Crystal; Space group; Case; expt.; Functional; Remark; Heat of formation [eV atom⁻¹]
CoNi2Si6; P-3m1; -; -; HSE06; doubtful: it includes the strain energy of another functional's geometry; -0.39
MgAg2SiS4; I-4; -; -; PBEsol; -; -0.67
Na2NpN3; C2/m; -; -; r2SCAN; -; -0.76
CrFeIr2; Pmm2; 1:1 superlattice; -; PBEsol; -; -0.19
Er2ZnS4; Pnma; -; -; r2SCAN; -; -1.99
Hf2FeGa3; P63/mmc; -; -; r2SCAN; -; -0.44
BaIr2Sb2; C2/c; -; -; r2SCAN+rVV10; -; -0.57
FrKI2; R-3m; -; -; PET-MAD-S 1.6 (machine-learned potential); -; -1.81
kesterite Ag2ZnSnTe4; -; -; -; r2SCAN+rVV10; -; -0.23
Y2Zr; C2/m; -; -; r2SCAN; -; 0.09
CuBe2InS4; I-42m; -; -; r2SCAN; -; -0.88
Ca4Ti4O11; P1; -; -; r2SCAN+U; -; -3.30
CoAl; P213; -; CoAl (B2, Pm-3m): formation enthalpy = -108.4 kJ/mol; rVV10; doubtful: it includes the strain energy of another functional's geometry; -0.43
HfZn2Al3; Cmmm; -; -; r2SCAN; -; -0.23
MnFeGe2; Cm; -; -; r2SCAN; -; -0.03
Sc2AgAl; P4/mmm; -; -; HSE06; -; -0.40